Calculated properties

crystal & symmetry & case & functional & result \\
\hline
3R-WS2 & R3m & +1.5% biaxial strain in the (0001) plane & rev-vdW-DF2 & strain-induced change in total energy 6.859 meV per atom; average in-plane stress (σ$_{xx}$ + σ$_{yy}$)/2 (tensile > 0) 4.129 GPa \\
monoclinic SrCaYRuO$_6$ & Pc & - & DFT-HSE06 & calculated electronic band gap 2.81 eV \\
tetragonal AgCuHgGeS$_4$ & I$\bar{4}$ & silver vacancy (VAg) & DD-RSH-CAM & transition level ε(0/-) measured from the VBM 0.04 eV; transition level ε(0/-) measured down from the CBM 1.29 eV \\
trigonal Rh$_5$Co$_7$ intermetallic & P3m1 & - & PBEsol+DMFT & highest long-lived on-site d-electron moment in the paramagnetic (PM) phase 0.933 Bohr magnetons; instantaneous d-shell moment (maximum over sites) 1.710 Bohr magnetons; m*/m$_{band}$ 2.178 \\